Calculations on the (110) facet of lithium tantalum boride (LiTa4B5) (#63) with r2SCAN yield a surface energy of 2.45 J/m².